DFT results

crystal	symmetry	theory	remark	magnetic moment [μB per formula unit]
Eu3Sb4S9	Pnma	RPBE	it relaxed far from the starting structure	20.65
MnInCrS4	Imma	DFT (r2SCAN)	-	0.00
Li3Fe6Ge4	Immm	DFT (r2SCAN)	-	0.00
AgSrBiTe3	Cmcm	r2SCAN+rVV10	-	0.00
CaMn2N3	P3112	DFT (r2SCAN)	-	6.99
HfAg2Cd	Fm-3m	DFT (r2SCAN)	-	0.00
Mn(PO4)F	P21/c	r2SCAN+U	-	3.00
ZrCoC	P-62m	r2SCAN+rVV10	other calculations of this phase find no net moment	1.16
rutile NiF2	P42/mnm	r2SCAN+U	-	0.00
Li4Sr2CaGe2N6	Cm	DFT (r2SCAN)	-	0.00
cubic KMnF3	-	PBEsol+U	-	0.00
RbKFe2Br8	P-1	r2SCAN+U+rVV10	-	0.00